Crystal  Symmetry  Functional  Result
Ta<sub>3</sub>CoAl<sub>2</sub>C  No. 227  DFT (r2SCAN)  nearest neighbours (Ta–C) 2.17 Å; nearest neighbours (Co–Al) 2.49 Å
K<sub>2</sub>AgAcF<sub>8</sub>  No. 2  DFT (r2SCAN)  nearest neighbours (Ag–F) 1.93 Å; nearest neighbours (Ac–F) 2.39 Å; nearest neighbours (K–F) 2.55 Å
double perovskite Ba<sub>2</sub>NiOsO<sub>6</sub>  -  r2SCAN+U  nearest neighbours (Os–O) 1.93 Å; nearest neighbours (Ni–O) 2.09 Å; nearest neighbours (Ba–O) 2.85 Å
Rb<sub>3</sub>MnCl<sub>7</sub>  No. 127  r2SCAN+U+rVV10  nearest neighbours (Mn–Cl) 2.28 Å; nearest neighbours (Rb–Cl) 3.28 Å
Tl<sub>4</sub>GaBr<sub>5</sub>  No. 139  r2SCAN+rVV10  nearest neighbours (Ga–Br) 3.06 Å; nearest neighbours (Tl–Br) 3.23 Å
Ag<sub>2</sub>BiSbSe<sub>4</sub>  No. 119  DFT (r2SCAN)  nearest neighbours (Sb–Se) 2.87 Å; nearest neighbours (Ag–Se) 2.88 Å; nearest neighbours (Bi–Se) 2.88 Å
K<sub>4</sub>Y<sub>3</sub>ScS<sub>8</sub>  No. 166  r2SCAN+rVV10  nearest neighbours (Sc–S) 2.65 Å; nearest neighbours (Y–S) 2.74 Å; nearest neighbours (K–S) 3.13 Å
ZnSeO<sub>4</sub>  No. 63  DFT (r2SCAN)  nearest neighbours (Se–O) 1.63 Å; nearest neighbours (Zn–O) 2.00 Å